Al2PtNi in No. 123, uniaxial strain ε = +1.6% along [001]; HSE06; calculated E_gap: 0.0 eV
SnAg2BaSe4 in No. 23, small electron polaron; r²SCAN+rVV10 (remark: no self-trapped carrier was found); trapping energy E_trap: 0.00 eV
Sn3In4O12 in No. 1, In vacancy, Wyck. 1a, frac. coords. 0 0 0; r²SCAN with HSE06 band edges; ε(2+/1+) − Ev: 1.14 eV; Ec − ε(2+/1+): 1.60 eV; ε(1+/0) − Ev: 1.71 eV; Ec − ε(1+/0): 1.04 eV
orthorhombic Ta5B6 (010)/cubic TbHg (110) interface; r²SCAN+rVV10; shortest interatomic distance across the interface: 2.45 angstrom